Calculated properties

At the r2SCAN+rVV10 level, Mn₃V₇O₁₀ (#10) shows a unit cell volume of 199.0 Å³ and a number of atoms in the cell of 20.
According to r2SCAN+rVV10, Zr₂OSe₃ (#166) has a unit cell volume (hexagonal axes) of 781.9 Å³ and a number of formula units Z of 6.
At the PBEsol level, SiGe₂ (#180) shows a unit cell volume (9 atoms) of 156.3 Å³.
According to PET-MAD-S 1.6 (machine-learned potential), ordered Ba₀.₇₅Sr₀.₂₅ (#194) has a unit cell volume of 507.7 Å³ and a number of atoms in the cell of 8.
At the PBE0 level, HfB2O5 (P21/c) shows a unit cell volume of 271.0 Å³ and a number of formula units Z of 4.
At the HSE06 level, Na₅H₄Cl (#71) shows a unit cell volume (Z = 2) of 324.3 Å³.
According to BEEF-vdW, Cs₃Ag₂AuCl₆ (#12) has a unit-cell volume of 1219 Å³ and a number of formula units Z of 2.
At the PET-OMat-S (machine-learned potential) level, Hf₂Nb₂In (#139) shows a unit cell volume (Z = 2) of 205.3 Å³.
According to rVV10, GeSSe (#156) has a unit cell volume of 66.60 Å³, a number of atoms in the cell of 3 and a volume per atom of 22.20 Å³.
According to r2SCAN+rVV10, RePdP₂ (#10) has a cell volume of 293.8 Å³ and a number of formula units Z of 5.
At the r2SCAN+D3(BJ)-ATM level, SrCaYAgSe₄ (#10) shows a conventional cell volume (8 atoms) of 207.6 Å³.
According to PET-OMat-S (machine-learned potential), MgZn₃CdTe₅ (#1) has a cell volume of 317.8 Å³ and a number of formula units Z of 1.
At the PET-OMat-S+D3(BJ) (machine-learned potential) level, InF₃ (indium fluoride) (#167) shows a volume of the unit cell (hexagonal axes) of 360.8 Å³ and a number of formula units Z of 6.
According to r2SCAN, CaAg3In2 (C2/m) has a cell volume of 527.8 Å³ and a number of formula units Z of 4.
According to r2SCAN, Ca2Fe2TaN5 (Cmc21) has a cell volume V (40 atoms) of 552.4 Å³ and a volume per atom of 13.81 Å³.
At the PBEsol level, Rh₈Ga (#139) shows a unit cell volume (18 atoms) of 244.5 Å³.
According to r2SCAN+rVV10, Cu2Ta2Se5 (Cmcm) has a unit-cell volume of 1428 Å³ and a number of formula units Z of 8.
At the r2SCAN level, double perovskite LiLa₂SbO₆ shows a cell volume V (20 atoms) of 257.4 Å³ and a volume per atom of 12.87 Å³.
At the PBE+U level, Sr₂Cr₄O₉F₂ (#12) shows a volume of the conventional unit cell (Z = 2) of 404.6 Å³.
According to SevenNet-0 (machine-learned potential), YScIn4Al2N8 (Fmm2) has a unit cell volume (Z = 4) of 776.7 Å³.
At the PBEsol level, MoRh₃ (#187) shows a volume of the conventional unit cell (Z = 1) of 55.71 Å³.
According to HSE06, orthorhombic SiS2 (Ibam) has a cell volume (Z = 4) of 381.2 Å³ and a volume per atom of 31.77 Å³.
At the PET-OMat-S (machine-learned potential) level, KCuTe (#187) shows a volume of the unit cell (Z = 1) of 88.91 Å³.
At the PBE level, CaPb₉Co₂ (#191) shows a cell volume (12 atoms) of 352.3 Å³.